Computed values

According to r²SCAN+rVV10, imiterite (Ag2HgS2) has an energy of formation of -0.2 eV/atom.
According to WC, Ge5Si3 (P-4m2) has an energy of formation of 0.0 eV/atom.